First-principles data

Within r²SCAN with spin–orbit coupling, C12H18BrNO3 (space group P21) is found to have a r²SCAN energy gap with spin-orbit interaction of 3.52 eV.

P63/mmc Sr(0001) on Fm-3m MgO(100) was studied in r²SCAN+rVV10, where its shortest interatomic distance across the interface equals 3.06 Å.